AMSET without the carriers' screening of phonons (r2SCAN's bands fitted to HSE06's, with spin-orbit coupling) run on Cu5Sc3Se7 [P3], temperature: 300, bands: hse06, carriers: electrons, doping: 19 finished: AMSET-calculated electron mobility μ_e at 300 K = 23 cm2/V·s, AMSET electron mobility along the second-best axis at 300 K = 23 cm2/V·s, ratio of POP to total scattering rate for electrons in the pristine crystal at T = 300 K = 96 %, electron POP scattering rate at 300 K (undoped crystal) = 67.1 per ps, AMSET carrier mobility at an n-type doping level of 10¹⁹ cm⁻³ and T = 300 K = 18 cm2/V·s, electrical conductivity at an electron concentration of 10¹⁹ cm⁻³ and 300 K (AMSET) = 28 S/cm